Calculated properties

Calculations on LuB (P2₁/m, monoclinic) with PET-OMAD-S (machine-learned potential) yield a unit cell volume of 62.69 Å³, a number of atoms in the cell of 4 and a volume per atom of 15.67 Å³.
Calculations on Zr8Ru2N5 (P4/nmm) with DFT (r2SCAN) yield a unit cell volume of 426.0 Å³ and a number of formula units Z of 2.
Calculations on AuGeSb (P2₁3, cubic) with PET-OMat-S (machine-learned potential) yield a unit cell volume of 275.4 Å³, a number of atoms in the cell of 12 and a volume per atom of 22.95 Å³.
Calculations on Zr₂TiMoN₄ (I4/mmm, tetragonal) with DFT-PBEsol yield a unit cell volume of 171.8 Å³ and a number of atoms in the cell of 16.
Calculations on sodium acid fluoride (NaHF₂) (Pnnm, orthorhombic) with DFT (r2SCAN) yield a unit cell volume (Z = 2) of 87.05 Å³.
With r2SCAN+U, we obtain for Tl2Cu3RhF12 (C2/m) a unit cell volume of 567.4 Å³ and a number of formula units Z of 2.
Calculations on germanium disulphide (GeS₂) (Pa-3, cubic) with PET-MAD-S 1.6 (machine-learned potential) yield a unit cell volume (12 atoms) of 216.1 Å³.
Calculations on Na₂UPuSe₄ (P2/m, monoclinic) with r2SCAN+rVV10 yield a unit cell volume of 211.5 Å³, a number of atoms in the cell of 8 and a volume per atom of 26.44 Å³.
Calculations on CsTi₄Ru₁₀Al₄As₂ (I4/mmm, tetragonal) with DFT (r2SCAN) yield a unit cell volume of 699.3 Å³, a number of atoms in the cell of 42 and a volume per atom of 16.65 Å³.
With DFT (r2SCAN), we obtain for GeSeS (P2/m, monoclinic) a unit cell volume (6 atoms) of 141.8 Å³.
With PET-OMat-S (machine-learned potential), we obtain for In2CuCl3 (P-3m1) (remark: doubtful: it relaxed to a cell whose proportions differ from the given one's by over 8%) a unit cell volume (6 atoms) of 152.8 Å³.
Calculations on NdCo₃Si₂ (Imma, orthorhombic) with DFT-PBE yield a unit cell volume of 338.4 Å³, a number of atoms in the cell of 24 and a volume per atom of 14.10 Å³.
With DFT (r2SCAN), we obtain for A15 V₃Sn (Pm-3n, cubic) a unit cell volume of 120.2 Å³ and a number of atoms in the cell of 8.
With DFT (r2SCAN), we obtain for LaAlN2 (C2/c) a unit cell volume of 253.0 Å³ and a number of atoms in the cell of 16.
Calculations on rock-salt LaP (Fm-3m) with HSE06+D3 yield a unit cell volume of 211.4 Å³ and a number of formula units Z of 4.
With DFT (r2SCAN), we obtain for Mn₂FeGe₃ (Cmmm, orthorhombic) a unit cell volume of 178.3 Å³ and a number of formula units Z of 2.